Simulation summary

Q: What does DFT (r2SCAN) give for TmOsB2 [Pnma, #62]?
A: The unit cell volume is 193.0 Å³ and the number of atoms in the cell is 16.